Computed values

Sr2PdAg3In4 in P-4m2 by r2SCAN meta-GGA → resistivity × MFP, worst axis 27.3 ×10⁻¹⁶ Ω m²
GeSiTi2 in C2/m by PET-OMat-S (machine-learned potential) → E_form -0.51 eV/atom